Calculated properties

* InGeF5 [C2/m]: r2SCAN+rVV10 B/G 1.72, longitudinal sound velocity vL 3.73 km/s, shear sound velocity 2.14 km/s, mean sound speed 2.37 km/s, characteristic Debye temperature Θ 286 K, minimum lattice thermal conductivity κ_min 0.73 W/mK
* PdSi3As2 [P1]: DFT-r2SCAN B/G 1.59, longitudinal sound velocity vL 6.10 km/s, shear sound velocity 3.56 km/s, mean sound speed 3.95 km/s, characteristic Debye temperature Θ 443 K, minimum lattice thermal conductivity κ_min 1.0 W/mK
* half-Heusler VCoSn [F-43m]: DFT-r2SCAN B/G 2.57, longitudinal sound velocity vL 5.59 km/s, shear sound velocity 2.83 km/s, mean sound speed 3.17 km/s, characteristic Debye temperature Θ 375 K, minimum lattice thermal conductivity κ_min 0.99 W/mK
* Ag6InF12 [R-3]: DFT-r2SCAN B/G 4.83, longitudinal sound velocity vL 3.83 km/s, shear sound velocity 1.54 km/s, mean sound speed 1.75 km/s, characteristic Debye temperature Θ 212 K, minimum lattice thermal conductivity κ_min 0.64 W/mK
* Ba4AsP2 [I-42d]: r2SCAN+rVV10 (remark: metallic, and in good metals electrons carry most of the heat) B/G 2.50, longitudinal sound velocity vL 3.39 km/s, shear sound velocity 1.73 km/s, mean sound speed 1.94 km/s, characteristic Debye temperature Θ 179 K, minimum lattice thermal conductivity κ_min 0.37 W/mK
* YMoO4 [C2/c]: r2SCAN+U B/G 2.16, longitudinal sound velocity vL 6.82 km/s, shear sound velocity 3.65 km/s, mean sound speed 4.08 km/s, characteristic Debye temperature Θ 527 K, minimum lattice thermal conductivity κ_min 1.5 W/mK
* NaPrTe2 [Fd-3m]: r2SCAN+rVV10 B/G 1.62, longitudinal sound velocity vL 3.37 km/s, shear sound velocity 1.96 km/s, mean sound speed 2.18 km/s, characteristic Debye temperature Θ 202 K, minimum lattice thermal conductivity κ_min 0.39 W/mK
* Ba3Hf2S7 [I4/mmm]: r2SCAN+rVV10 B/G 1.88, longitudinal sound velocity vL 4.75 km/s, shear sound velocity 2.65 km/s, mean sound speed 2.95 km/s, characteristic Debye temperature Θ 296 K, minimum lattice thermal conductivity κ_min 0.64 W/mK
* B4TeO8 [C2/c]: DFT-r2SCAN B/G 1.26, longitudinal sound velocity vL 8.03 km/s, shear sound velocity 4.99 km/s, mean sound speed 5.50 km/s, characteristic Debye temperature Θ 797 K, minimum lattice thermal conductivity κ_min 2.4 W/mK
* Sr2LaZn2 [P4/mbm]: DFT-r2SCAN (remark: metallic, and in good metals electrons carry most of the heat) B/G 1.73, longitudinal sound velocity vL 3.36 km/s, shear sound velocity 1.92 km/s, mean sound speed 2.13 km/s, characteristic Debye temperature Θ 199 K, minimum lattice thermal conductivity κ_min 0.39 W/mK
* Zr5Si [Cmmm]: DFT-r2SCAN (remark: metallic, and in good metals electrons carry most of the heat) B/G 4.28, longitudinal sound velocity vL 4.60 km/s, shear sound velocity 1.94 km/s, mean sound speed 2.19 km/s, characteristic Debye temperature Θ 236 K, minimum lattice thermal conductivity κ_min 0.62 W/mK
* Y3Mg3IrPdCu [P-6]: DFT-r2SCAN (remark: metallic, and in good metals electrons carry most of the heat) B/G 3.07, longitudinal sound velocity vL 4.22 km/s, shear sound velocity 2.01 km/s, mean sound speed 2.26 km/s, characteristic Debye temperature Θ 244 K, minimum lattice thermal conductivity κ_min 0.60 W/mK
* CuAuIn2Te4 [I-42m]: r2SCAN+rVV10 B/G 2.85, longitudinal sound velocity vL 3.39 km/s, shear sound velocity 1.66 km/s, mean sound speed 1.86 km/s, characteristic Debye temperature Θ 176 K, minimum lattice thermal conductivity κ_min 0.38 W/mK
* LiEuGe2 [Pnma]: DFT-r2SCAN (remark: metallic, and in good metals electrons carry most of the heat) B/G 1.22, longitudinal sound velocity vL 4.09 km/s, shear sound velocity 2.56 km/s, mean sound speed 2.82 km/s, characteristic Debye temperature Θ 302 K, minimum lattice thermal conductivity κ_min 0.66 W/mK
* ordered Ba0.4Sr0.4Ca0.2TiO3 [Pm]: DFT-r2SCAN B/G 1.98, longitudinal sound velocity vL 6.46 km/s, shear sound velocity 3.55 km/s, mean sound speed 3.95 km/s, characteristic Debye temperature Θ 510 K, minimum lattice thermal conductivity κ_min 1.4 W/mK
* Dy4B4O11F2 [C2/c]: DFT-r2SCAN B/G 2.21, longitudinal sound velocity vL 5.97 km/s, shear sound velocity 3.17 km/s, mean sound speed 3.54 km/s, characteristic Debye temperature Θ 491 K, minimum lattice thermal conductivity κ_min 1.5 W/mK